Formula, Symmetry, System, Theory, Remark, Result
BaAg2(011) with a BaAg5(0001) overlayer, -, -, r²SCAN+rVV10, -, work of separation 1.35 J/m²; shortest distance across 2.69 Å; contact potential 1.92 eV
VO2F, Cc, -, HSE06, -, calculated least direct gap 3.36 eV; calculated band gap with spin-orbit coupling 3.34 eV
AlN(11-20) with a BaAg5(11-21) overlayer, -, -, r²SCAN+rVV10, this method failed a lab check: work of separation, work of separation 1.16 J/m²
Ca2CoGa3, P63/mmc, -, r²SCAN, -, "electrons per atom (filled shells, Co 3d) 7.9; band centre from the Fermi level (filled shells, Co 3d) -1.65 eV; electrons per atom (filled shells, Ga 4s) 1.3; band centre from the Fermi level (filled shells, Ga 4s) -6.20 eV; electrons per atom (filled shells, Ga 4p) 2.7; band centre from the Fermi level (filled shells, Ga 4p) -2.62 eV"
Ta3Pd2Pt2, Cmmm, -, r²SCAN, -, plasma frequency 4.96 eV; rms Fermi velocity 5.27 ×10⁵ m/s; resistivity times mean free path 11.2 ×10⁻¹⁶ Ω m²; lowest plasma frequency 2.56 eV; highest plasma frequency 6.55 eV; resistivity times mean free path along best axis 6.65 ×10⁻¹⁶ Ω m²
Ba2V3O9, P21, -, HSE06, -, calculated least direct gap 3.26 eV
Sr2Zn2In, C2/c, -, r²SCAN, -, elastic constant (C11) 62.2 GPa; elastic constant (C12) 19.9 GPa; elastic constant (C13) 24.5 GPa; elastic constant (C22) 63.7 GPa; elastic constant (C23) 21.8 GPa; elastic constant (C33) 69.9 GPa
Cu2CdSiS4, Pmn21, "+1.5% [010] uniaxial strain, lateral dimensions fixed", PBEsol, -, lowest optical phonon at the zone centre (negative if imaginary) 51.29 cm⁻¹
Zn2TiSnO6, R3, -, HSE06, -, energy of mixing from ZnTiO3 and ZnSnO3 in the R3c structure 13.06 meV/atom
Sr2DyRuO6 (10-1) surface, P21/c, "outermost layer O, subsurface O and O", r²SCAN, -, surface energy 1.34 J/m2
CePtAl, Pnma, -, r²SCAN, -, field gradient Vzz (Al) -1.11 ×10²¹ V/m²; quadrupole coupling size (Al) 3.94 MHz; highest NQR line (Al) 1.18 MHz
Nb3RhC, Cmcm, -, r²SCAN, -, mean Bader basin volume (Nb) 14.1 Å³; mean Bader basin volume (Rh) 20.9 Å³; mean Bader basin volume (C) 11.3 Å³
L12 LaSn3, Pm-3m, "(111) surface, ending in LaSn3 over LaSn3", r²SCAN, -, tensile surface stress averaged over directions 0.2 N/m
"melt-quenched amorphous SiO2-CaO (37 mol% CaO, balance SiO2)", -, -, r²SCAN+rVV10, a learned potential made the glass, electronic dielectric constant 2.55; static dielectric constant 7.24
Rh7Pt2, C2/m, -, rev-vdW-DF2, -, formation energy -0.02 eV/atom
TiP-type HfP, P63/mmc, -, r²SCAN, -, resistivity times mean free path along worst axis 39.3 ×10⁻¹⁶ Ω m²